| Crystal | Symmetry | Theory | Result |
|---|---|---|---|
| Hf2AuC | P63/mmc | r²SCAN | (ρλ)_max (worst transport axis) 15.0 ×10⁻¹⁶ Ω m² |
| pseudowollastonite-type strontium germanate | No. 15 | a fit to the RPA's screening (on r²SCAN's bands) | range-separation parameter 1.35 Å⁻¹ |